Computed values

Within vdW-DF2, V2FeTeS5 (Cm) (remark: another spin order may be lower) is found to have a magnetic moment of 1.95 μB/formula unit. Ni5CrSb (P4/mmm) was studied in DFT-r2SCAN, where its magnetic moment equals 2.9 μB/formula unit. Within DFT-r2SCAN, GaKGeAs2 (P63mc) is found to have a magnetic moment of 0.00 μB/formula unit. Within DFT-r2SCAN, MoZrHf2O8 (P2) (remark: another spin order may be lower) is found to have a magnetic moment of 2.00 μB/formula unit.